Be3GaPBi2 (P-6m2) / PET-MAD-S 1.6 (machine-learned potential) / unit cell volume 142.4 Å³ / number of formula units Z 1